Calculated properties

According to DFT (LDA), InAlSb2 (space group P-4m2) has a cell volume (4 atoms) of 124.3 Å³ and a volume per atom of 31.08 Å³.